Calculated properties

* cubic Hf3N4: rVV10 isotropic shear modulus 108 GPa, isotropic Young's modulus 276 GPa, isotropic Poisson's ratio 0.272, elastic constant C11 371 GPa, elastic constant C12 117 GPa, elastic constant C13 117 GPa